Simulation summary

[N12-SX] InBa2O3Br in P4/nmm: calculated band gap = 3.26 eV